First-principles data

derived from DFT (r²SCAN) gives Li$_2$MgH$_4$ in Pbam, No. 55 a band gap of the r2SCAN starting point for G0W0 of 4.15 eV. r2SCAN predicts that Ca$_2$ZnIn$_3$ in Cm, No. 8 has a 400–700 nm absorption cross section per volume of a sphere in water in the small-particle limit of 13 μm²/μm³ and a 700–1350 nm absorption cross section per volume of a sphere in water in the small-particle limit of 4.7 μm²/μm³. r2SCAN gives V$_6$MoRh$_5$ in P2/m, No. 10 a V 3d PDOS per atom integrated over occupied states of 3.8, an occupied V 3d band centre relative to E$_F$ of -2.22 eV, a Mo 4d PDOS per atom integrated over occupied states of 5.4, an occupied Mo 4d band centre relative to E$_F$ of -2.37 eV, a Rh 4d PDOS per atom integrated over occupied states of 8.2 and an occupied Rh 4d band centre relative to E$_F$ of -3.63 eV. r²SCAN+rVV10 predicts that Cs$_2$RbZrCl$_6$ in R-3m, No. 166 has a m* of holes parallel to the (001) plane of 8.7 m_0 and a m*$_h$,∥c of 23 m_0. r²SCAN+rVV10 predicts that Li$_3$TeSe$_3$Cl in R3m, No. 160 has an electric field gradient V$_{zz}$ at Li of -0.03 ×10²¹ V/m², an EFG asymmetry parameter η at the Li site of 0.64, an abs(C$_Q$) for Li of 0.029 MHz, a frequency of the uppermost Li NQR line of 0.015 MHz, an electric field gradient V$_{zz}$ at Te of -36.0 ×10²¹ V/m² and an EFG asymmetry parameter η at the Te site of 0.00. r²SCAN shifted to the HSE06 gap gives Cu2GaAlS4 in I-4 a computed absorption onset energy minus bandgap of 0.13 eV, an optical absorption edge at 10 μm⁻¹ (direct transitions only) of 3.56 eV, an absorption coefficient at 589 nm from direct transitions of 0.00 per μm and an ideal solar conversion efficiency of a 0.5 micron thick PV cell without phonon-assisted absorption of 8.3 %. WC gives Pt$_{\mathrm{Co}}$ in TiCoNiZn in F-43m, No. 216 (1 in every 8 substituted) (remark: doubtful: it includes the strain energy of another functional's geometry) a substitution energy of -0.75 eV. r2SCAN predicts that Pb3Te4 in C2/m has an enthalpy of formation of -0.37 eV per atom. r²SCAN+SOC gives FrCu$_3$S$_2$ in P-3m1, No. 164 a harmonic average of the effective mass of holes over crystal directions of 0.743 m_0. PBEsol predicts that CaIn$_2$PbI$_6$ in R3, No. 146 has a bulk modulus of 18 GPa. r²SCAN+rVV10 with HSE06 band edges gives PbS(100) (Fm-3m)/HfO$_2$(111) (Fm-3m) a valence band lineup (PbS measured from HfO$_2$) of 2.60 eV. r2SCAN predicts that Y$_2$RuAl$_4$Ge$_2$ in I4/mmm, No. 139 has a stiffness coefficient c$_{11}$ of 171 GPa, a stiffness coefficient c$_{12}$ of 54.6 GPa, a stiffness coefficient c$_{13}$ of 52.2 GPa, a stiffness coefficient c$_{33}$ of 191 GPa, a stiffness coefficient c$_{44}$ of 57.8 GPa and a stiffness coefficient c$_{66}$ of 62.3 GPa. r2SCAN gives NaCu3TiS4 in P-43m an enthalpy of formation of -0.94 eV per atom. r2SCAN gives CuCrHfS$_4$ in Cm, No. 8 a shear modulus μ of 32.0 GPa, a tensile modulus of 82.7 GPa, a Poisson's coefficient ν of 0.29, a density ρ of 5.13 g/cm3, a modulus of hydrostatic compression of 65.8 GPa and a universal anisotropic index of 1.5. r2SCAN predicts that VRh$_2$Cu in Fm-3m, No. 225 has a bare intraband plasma frequency ħω_p of 2.69 eV, a position of the lowest plasmon resonance of 9.11 eV, a solar energy absorption of an opaque layer of 33 %, a VLT (10 nm film) of 7 % and an average interband dielectric loss factor ε″ over the 800–2500 nm band of 56. HSE06 gives K$_2$WO$_3$S in C2/m, No. 12 a computed energy gap of 4.63 eV.